r²SCAN+SOC gives hole carriers in kesterite Ag$_2$ZnGeSe$_4$ (remark: The undoped crystal's own electrons and holes change the coefficient by 10 μV/K or more up to 10¹⁹ per cm³ at 900 K, and the second set's often at heavier doping and lower temperature too. Those values, of which some even have their sign reversed, hang on the gap, and on giving electrons and holes the same relaxation time. r2SCAN usually makes a gap too narrow. HSE06 gives these bands a gap of 1.23 eV) a highest power factor normalised by the relaxation time at 300 K of 12 ×10¹⁰ W/(m K² s), a highest power factor normalised by the relaxation time at 600 K of 32 ×10¹⁰ W/(m K² s) and a highest power factor normalised by the relaxation time at 900 K of 46 ×10¹⁰ W/(m K² s).
r²SCAN+SOC predicts that hole carriers in mercury beryllium sulfide HgBeS$_2$ (No. 122) has a maximum PF/τ at 300 K with a Seebeck coefficient of at least 100 μV/K in magnitude of 15 ×10¹⁰ W/(m K² s).